Computed values

r²SCAN run on CaLa5Zn4 [P4/mmm, no. 123] finished: plasma frequency = 2.80 eV, rms Fermi velocity = 3.16 ×10⁵ m/s, resistivity times mean free path = 25.3 ×10⁻¹⁶ Ω m², lowest plasma frequency = 0.91 eV, highest plasma frequency = 3.36 eV, resistivity times mean free path along best axis = 17.9 ×10⁻¹⁶ Ω m²
r²SCAN run on Y2Sc4Si3O2 [I4/mmm] finished: mean interband ε2 from 800 to 2500 nm = 17
HSE06 run on brannerite-type zinc metavanadate, Mo incorporated on the vanadium sublattice (Mo_V) (remark: further charges may be stable) finished: zero phonon line (hole capture at charge 0) = 2.86 eV, relaxation energy (hole capture at charge 0) = 0.96 eV, mean phonon energy (hole capture at charge 0) = 80 meV, lower bound on the Huang Rhys factor (hole capture at charge 0) = 12.0, classical barrier to nonradiative capture (hole capture at charge 0) = 0.94 eV, emission peak if radiative (hole capture at charge 0) = 1.90 eV
HSE06 with spin–orbit coupling run on ZnSnAsP [R3m, no. 160] finished: undoped Seebeck coefficient (a, 300 K) = -509 μV/K, undoped Seebeck coefficient (a, 600 K) = -247 μV/K, undoped Seebeck coefficient (a, 900 K) = -166 μV/K, undoped Seebeck coefficient (c, 300 K) = -830 μV/K, undoped Seebeck coefficient (c, 600 K) = -456 μV/K, undoped Seebeck coefficient (c, 900 K) = -373 μV/K
PET-MAD-S 1.6 (machine-learned potential) run on BaBi2S4 [Cmcm] finished: bulk modulus = 55 GPa
r2SCAN+rVV10 run on Sc2BeSi3 [P6/mmm, no. 191] finished: bulk modulus = 108 GPa
r²SCAN run on CuInHfS3 [P21/m] finished: elastic constant (C46) = 5.7 GPa
r2SCAN+rVV10 run on YH2Cl [R-3m, no. 166] finished: energy above hull = 0.0 meV/atom, cohesive energy = 4.03 eV/atom, density = 3.65 g/cm³
r2SCAN+rVV10 with HSE06 band edges run on CsCuS4 [P212121], P on S's site, site 4a at 0.15 0.36 0.85, in the growth that favours it most finished: formation energy with Fermi level at valence band top (charge +1) = 1.30 eV, formation energy with Fermi level at valence band top (charge 0) = 2.01 eV, formation energy with Fermi level at valence band top (charge -1) = 3.54 eV
r2SCAN+U run on (11-22) LaCoSeO6 surface [P312, no. 149], top layer O, then 2 O finished: filled surface states above valence top = 0.12 eV, empty surface states below conduction bottom = 0.90 eV, tensile surface stress averaged over directions = 2.0 N/m
PBEsol run on In2GaNAs2 [P3m1, no. 156] finished: density of states within about 0.2 eV of the Fermi level = 0.110 states/eV per atom, shear modulus (Hill average) = 30.10 GPa, Young's modulus (Hill average) = 79.41 GPa, elastic constant C11 = 115.2 GPa, elastic constant C12 = 49.91 GPa, elastic constant C13 = 45.32 GPa
r²SCAN run on Zr6ON [R-3, no. 148] finished: phonon energy below which half of the resistivity at 77 K lies = 18 meV
r²SCAN run on GdB2/AlGaN2(10-10) finished: interface energy = 0.94 J/m²
PBEsol run on W2CoAg [Pmm2, no. 25] finished: volume = 14.3 Å³ per atom
r²SCAN run on Dy4Si3S12 [P2_1/c, no. 14] finished: mean electron effective mass = 2.60 electron masses
PET-MAD-S 1.6 (machine-learned potential) run on Tl2GeSe3 [P-1], -0.75% biaxial strain in the (001) plane finished: energy relative to the unstrained cell = 0.318 meV/atom, mean in-plane stress, positive in tension = -0.236 GPa
r²SCAN run on Mn2Al [Cmcm, no. 63] finished: elastic constant (C44) = 91.6 GPa, elastic constant (C55) = 98.5 GPa, elastic constant (C66) = 97.3 GPa
r²SCAN run on NbFeGe2 [P4/nmm, no. 129] finished: formation energy = -0.28 eV per atom
RPA+ on HSE06's orbitals run on diamond-cubic germanium, migration of the Li interstitial, q = +1 finished: migration barrier (in all three dimensions) = 0.47 eV
r²SCAN run on PdSn/Si(100) finished: interface energy = 0.72 J/m²
r²SCAN run on HfTi6Bi [Amm2, no. 38] finished: formation energy = -0.03 eV per atom
r2SCAN+rVV10 run on NiPo2 [P-3m1, no. 164] finished: states at the Fermi level per eV per atom of its element (Ni 3d) = 0.52, states at the Fermi level per eV per atom of its element (Po 6p) = 0.52
r²SCAN run on BaPtCuZn [R3m, no. 160] finished: quadrupole coupling size (Cu) = 33.7 MHz, highest NQR line (Cu) = 16.9 MHz, field gradient Vzz (Zn) = 9.94 ×10²¹ V/m², field gradient's asymmetry (Zn) = 0.00, quadrupole coupling size (Zn) = 29.3 MHz, highest NQR line (Zn) = 8.80 MHz
r2SCAN+rVV10 shifted to the HSE06 gap run on BH3Se [Pmc2_1, no. 26] finished: refractive index at long wavelengths = 1.87, electronic permittivity = 3.51, refractive index at 589 nm = 1.91, birefringence at long wavelengths = 0.237, birefringence at 589 nm = 0.262, Abbe number = 31